DFT results

Compound & Symmetry & Theory & Result \\
\hline
Pb3CdSTe3 & Pmm2 & PET-MAD-S 1.6 (machine-learned potential) & volume of the conventional unit cell 327.4 Å³; number of atoms in the cell 8; volume per atom 40.92 Å³ \\
HfTe & P4/nmm & optB86b-vdW & cell volume 96.96 Å³; number of formula units Z 2 \\
TlNaKCl3 & P21/m & r2SCAN+rVV10 & unit cell volume (Z = 2) 380.2 Å³ \\
IrFe3Sc2 & R-3m & r²SCAN & unit cell volume (hexagonal axes, Z = 3) 274.9 Å³ \\